DFT results

r2SCAN run on FeRh4ZnAl2 (P4/mmm) finished: zz component of the Fe electric-field-gradient tensor in its principal axis system = 1.00 ×10²¹ V/m², asymmetry parameter of the electric field gradient at Fe = 0.00, zz component of the Rh electric-field-gradient tensor in its principal axis system = 1.29 ×10²¹ V/m², asymmetry parameter of the electric field gradient at Rh = 0.16, zz component of the Zn electric-field-gradient tensor in its principal axis system = -0.06 ×10²¹ V/m², asymmetry parameter of the electric field gradient at Zn = 0.00
r²SCAN+U run on vanadium dioxide (VO₂) (I4/m, no. 87) finished: zz component of the V electric-field-gradient tensor in its principal axis system = 3.30 ×10²¹ V/m², asymmetry parameter of the electric field gradient at V = 0.15, unsigned quadrupole coupling constant (QCC) of V = 4.15 MHz, maximum vanadium nuclear quadrupole resonance (NQR) frequency = 0.888 MHz
r²SCAN+rVV10 run on Li2Cu2PaTe4 (C2/m) finished: zz component of the Li electric-field-gradient tensor in its principal axis system = 0.087 ×10²¹ V/m², asymmetry parameter of the electric field gradient at Li = 0.02, unsigned quadrupole coupling constant (QCC) of Li = 0.084 MHz, maximum lithium nuclear quadrupole resonance (NQR) frequency = 0.042 MHz, zz component of the Cu electric-field-gradient tensor in its principal axis system = 1.24 ×10²¹ V/m², asymmetry parameter of the electric field gradient at Cu = 0.89
r2SCAN run on LaMgPd₂Zn₂ (P3̄m1, no. 164) finished: zz component of the La electric-field-gradient tensor in its principal axis system = -5.23 ×10²¹ V/m², asymmetry parameter of the electric field gradient at La = 0.00, unsigned quadrupole coupling constant (QCC) of La = 26.1 MHz, maximum lanthanum nuclear quadrupole resonance (NQR) frequency = 5.59 MHz, zz component of the Mg electric-field-gradient tensor in its principal axis system = 0.95 ×10²¹ V/m², asymmetry parameter of the electric field gradient at Mg = 0.00